Computed values

1. HgSb2Se4 [C2/m]: r2SCAN+rVV10 energy above the hull (EAH) 1 meV/atom, E_coh 2.73 eV/atom, mass per unit volume 6.47 g/cm3, DFT+SOC formation energy -0.273 eV/atom
2. Si2ON2 [Cmc21, #36], antimony substituting for silicon, at the allowed chemical potentials that minimize its formation energy: r2SCAN with HSE06 band edges (remark: further charges may be stable) defect formation energy E^f for a mid-gap Fermi level 4.92 eV
3. Zr3Pd3In2Al [Amm2, #38]: r2SCAN 4d orbital population per Zr atom (occupied states) 2.9, occupied Zr 4d band center relative to the Fermi level -2.35 eV, 4d orbital population per Pd atom (occupied states) 9.2, occupied Pd 4d band center relative to the Fermi level -4.04 eV, 5s orbital population per In atom (occupied states) 1.1, occupied In 5s band center relative to the Fermi level -6.30 eV
4. Ta2.25Ti0.75AlC2 [P63/mmc, #194], substitutionally disordered alloy: r2SCAN heat of formation -0.73 eV/atom
5. HfFeRuSn [F-43m]: r2SCAN energy above the hull (EAH) 101 meV/atom, E_coh 5.49 eV/atom, mass per unit volume 11.96 g/cm3, DFT+SOC formation energy -0.343 eV/atom
6. half-Heusler ScPdSb [F-43m], (110) surface, ending in ScPdSb over ScPdSb, from the bulk band edges: HSE06 CBM depth below vacuum 3.47 eV
7. C10H12BrNO2 [P21, #4]: r2SCAN+rVV10 energy above the hull (EAH) 217 meV/atom, E_coh 4.72 eV/atom, mass per unit volume 1.72 g/cm3
8. monoclinic NbAs2 (20-1)/tetragonal CuAlSe2 (101): r2SCAN+rVV10 d_min (film–substrate) 2.36 angstrom, potential step due to the interface dipole 0.38 eV
9. Mn3Fe4 [I4/mmm]: r2SCAN N(E_F) 0.75 per eV per atom
10. BaSrCa4P4 [C2/m, #12]: r2SCAN volume 29.8 Å3/atom
11. La22YThOTe46(001) [P1, #1]: r2SCAN (remark: on the OTe11 side of (001), with the saddle 0.76 eV below the gas) activation barrier E_a for dissociative adsorption of NH3(g) calculated with the r2SCAN functional 0.00 eV
12. Hf4Zn2CN [P-3m1, #164]: r2SCAN N(E_F) 0.44 per eV per atom
13. BeSiSb2 [I-42d], holes: HSE06 with spin–orbit coupling maximum PF/τ at room temperature 4.8 ×10¹⁰ W/(m K² s), maximum PF/τ at 600 K 17 ×10¹⁰ W/(m K² s), maximum PF/τ at 900 K 37 ×10¹⁰ W/(m K² s)
14. CuAg3 [P-6m2, #187]: PET-OMat-S (machine-learned potential) volume 16.4 Å3/atom
15. CuCd2GaTe4 [I-42m, #121], holes: r2SCAN with spin–orbit coupling (remark: The undoped crystal's own electrons and holes change the coefficient by 10 μV/K or more up to 10¹⁹ per cm³ at 900 K, and the second set's often at heavier doping and lower temperature too. Those values hang on the gap, and on giving electrons and holes the same relaxation time. r2SCAN usually makes a gap too narrow. HSE06 gives these bands a gap of 1.09 eV) S at carrier concentration 1e+18 cm⁻³ and T = 300 K 459 μV K⁻¹, S at carrier concentration 1e+19 cm⁻³ and T = 300 K 270 μV K⁻¹, S at carrier concentration 1e+20 cm⁻³ and T = 300 K 110 μV K⁻¹, S at carrier concentration 1e+21 cm⁻³ and T = 300 K 31 μV K⁻¹
16. Na3PuTi2S6 [C2/m, #12]: r2SCAN volume magnetization μ_0M 0.34 T, spin polarization P at the Fermi energy 100 %
17. NaLaCdCl6 [P-31c, #163]: r2SCAN+rVV10 mean Bader atomic volume of sodium 9.5 Å3, mean Bader atomic volume of lanthanum 20.8 Å3, mean Bader atomic volume of cadmium 15.7 Å3, mean Bader atomic volume of chlorine 33.3 Å3
18. ordered ZnGa0.5Al1.5 [P63/mmc, #194]: r2SCAN N(E_F) 0.31 per eV per atom
19. Li3PS4 [I-42m], on the lattice of Li3PSe4: r2SCAN (remark: without LO-TO splitting) maximum zone-center phonon frequency (no LO-TO splitting) 504 cm⁻¹
20. Cu2GaBS4 [I-4, #82]: Boltzmann equation in the hybrid HSE06 κ_C/(κ_P + κ_C) at room temperature (phonon BTE, HSE06) 1.97 %, κ_L,max/κ_L,min at room temperature (HSE06, BTE) 1.05, smallest eigenvalue of the HSE06 κ_l tensor at room temperature 5.83 W m-1 K-1, HSE06-BTE average phonon linewidth normalized by frequency at room temperature 1.99 %, average κ_L at room temperature (HSE06, BTE) 5.94 W m-1 K-1
21. KAcTiO4 [P4/nmm, #129]: r2SCAN volume 14.8 Å3/atom
22. β-Ga2O3/β-Ga1.75In0.25O3 on β-Ga2O3(−201): a dielectric-dependent hybrid with spin–orbit coupling (remark: this method failed a lab check: barrier for holes) VBO (β-Ga2O3 relative to β-Ga1.75In0.25O3) -0.145 eV
23. Nd2W3O12 [C2/c, #15]: r2SCAN K/G 2.00, longitudinal sound velocity v_L 4.12 km/s, speed of sound (transverse waves) 2.26 km/s, average sound velocity 2.52 km/s, Debye temperature (Θ_D) 307 K, minimal lattice thermal conductivity (k_min) 0.81 W m-1 K-1
24. ordered Cs0.5Na2.5Sb [Immm, #71]: r2SCAN+rVV10 zz component of the Cs electric-field-gradient tensor in its principal axis system 11.2 ×10²¹ V/m², asymmetry parameter of the electric field gradient at Cs 0.16, Cs quadrupolar coupling constant C_Q (absolute value) 0.925 MHz, frequency of the uppermost Cs NQR line 0.198 MHz, zz component of the Sb electric-field-gradient tensor in its principal axis system 6.26 ×10²¹ V/m², asymmetry parameter of the electric field gradient at Sb 0.68